tetragonal LaC2 (I4/mmm, #139)
functional: MS2
unit cell volume (6 atoms): 100.9 Å³

WAlLa2N5 (Cc, #9)
functional: r²SCAN
unit cell volume: 544.3 Å³
number of atoms in the cell: 36
volume per atom: 15.12 Å³

SnIn (Cmme, #67)
functional: GGA-PBE
unit cell volume: 223.6 Å³
number of formula units Z: 4
volume per atom: 27.95 Å³

MnF2·2H2O (C2/m, #12)
functional: r²SCAN+rVV10
unit cell volume: 157.7 Å³
number of atoms in the cell: 18
volume per atom: 8.760 Å³

Pb2HgSnS4 (R-3m)
functional: DFT-LDA
unit cell volume (hexagonal axes, Z = 3): 551.1 Å³

AlCuNiZr (P-3m1, #164)
functional: DFT-LDA
unit cell volume (Z = 2): 114.3 Å³
volume per atom: 14.29 Å³

ZnMgS2 (Pm, #6)
functional: HSE
unit cell volume (4 atoms): 85.05 Å³

Sn2Si3C4Ge (R3m, #160)
functional: rev-vdW-DF2
unit cell volume (hexagonal axes): 440.8 Å³
number of formula units Z: 3

Na6O5AsI (F-43m, #216)
functional: r²SCAN
unit cell volume: 889.2 Å³
number of formula units Z: 4

Zn2SiO4 (I-42d)
functional: rigid-ion Morse (force field)
unit cell volume: 317.2 Å³
number of atoms in the cell: 28

MnLi2Br4 (Cmmm, #65)
functional: r²SCAN
unit cell volume (Z = 2): 333.2 Å³

Sn4LaCa (F-43m, #216)
functional: r²SCAN+SOC
unit cell volume: 687.8 Å³
number of atoms in the cell: 24
volume per atom: 28.66 Å³

LaNb2Al4 (I4/mmm)
functional: HSE
unit cell volume (14 atoms): 271.5 Å³
volume per atom: 19.39 Å³

Sc4SeS5 (Cm, #8)
functional: r²SCAN
unit cell volume (20 atoms): 438.6 Å³

AlMoNbTi (P4mm, #99)
functional: GAM
unit cell volume: 65.46 Å³
number of atoms in the cell: 4
volume per atom: 16.37 Å³

Hf7CeO16 (P-1, #2)
functional: r²SCAN
unit cell volume (Z = 2): 572.2 Å³